DFT results

- Pd2Te3 (space group R-3c): r2SCAN+rVV10 ε$_2$ at 0.5 eV excluding the intraband (Drude) term 98, ε$_2$ at 0.75 eV excluding the intraband (Drude) term 56, ε$_2$ at 1 eV excluding the intraband (Drude) term 32, ε$_2$ at 1.25 eV excluding the intraband (Drude) term 24, ε$_2$ at 1.5 eV excluding the intraband (Drude) term 21, ε$_2$ at 2 eV excluding the intraband (Drude) term 21
- Ca-Pt-Zn compound Ca$_2$PtZn$_6$ (space group P$\bar{3}$m1): r2SCAN ε$_2$ at 3 eV excluding the intraband (Drude) term 7.0, ε$_2$ at 5 eV excluding the intraband (Drude) term 4.4
- CaBe2Ge2-type LaNi$_2$As$_2$: r2SCAN ε$_2$ at 3 eV excluding the intraband (Drude) term 10, ε$_2$ at 5 eV excluding the intraband (Drude) term 7.9
- Sr-Au-Bi compound Sr$_2$Au$_9$Bi (space group R$\bar{3}$m): r2SCAN ε$_2$ at 3 eV excluding the intraband (Drude) term 8.6, ε$_2$ at 5 eV excluding the intraband (Drude) term 5.5
- Sc6Rh2Al (space group Immm): r2SCAN ε$_2$ at 0.5 eV excluding the intraband (Drude) term 58, ε$_2$ at 0.75 eV excluding the intraband (Drude) term 50, ε$_2$ at 1 eV excluding the intraband (Drude) term 43, ε$_2$ at 1.25 eV excluding the intraband (Drude) term 34, ε$_2$ at 1.5 eV excluding the intraband (Drude) term 29, ε$_2$ at 2 eV excluding the intraband (Drude) term 19
- Zn2InSb2 (space group I4/mmm): r2SCAN+rVV10 ε$_2$ at 3 eV excluding the intraband (Drude) term 29, ε$_2$ at 5 eV excluding the intraband (Drude) term 5.5
- Pd-Au-Al compound Pd$_3$AuAl$_4$ (space group R3): r2SCAN ε$_2$ at 0.5 eV excluding the intraband (Drude) term 3.5, ε$_2$ at 0.75 eV excluding the intraband (Drude) term 18, ε$_2$ at 1 eV excluding the intraband (Drude) term 29, ε$_2$ at 1.25 eV excluding the intraband (Drude) term 30, ε$_2$ at 1.5 eV excluding the intraband (Drude) term 26, ε$_2$ at 2 eV excluding the intraband (Drude) term 16
- Ca-Cu-In-Sn compound Ca$_2$Cu$_4$InSn$_3$ (space group P$\bar{4}$m2): r2SCAN ε$_2$ at 0.5 eV excluding the intraband (Drude) term 50, ε$_2$ at 0.75 eV excluding the intraband (Drude) term 31, ε$_2$ at 1 eV excluding the intraband (Drude) term 17, ε$_2$ at 1.25 eV excluding the intraband (Drude) term 15, ε$_2$ at 1.5 eV excluding the intraband (Drude) term 14, ε$_2$ at 2 eV excluding the intraband (Drude) term 14